Calculated properties

tetragonal Sn2CaSrO6 (No. 123); rigid-ion Morse (force field); cell volume V (10 atoms): 132.0 Å³
tetragonal AgPt5 (No. 123); r2SCAN; cell volume V (Z = 1): 93.48 Å³